First-principles data

When YPd$_{8}$ [I4/mmm] is calculated with r²SCAN, the real part of the dielectric function at 633 nm is -7.8 and the ε″(633 nm) is 16.

We ran r²SCAN on CoInTiS$_{3}$ [P2$_{1}$/m] (remark: without LO-TO splitting) and found that its highest phonon wavenumber at q = 0 (without LO–TO splitting) is 377 cm-1.